First-principles data

Formula; Space group; System; Method; Computed band gap [eV]
orthorhombic Sr2CaP4; Fdd2; (0 1 0) facet, 12.8 Å thick film; TASK; 1.6
monoclinic Na3BiPu2S6; C2/m; -; r2SCAN; 0.8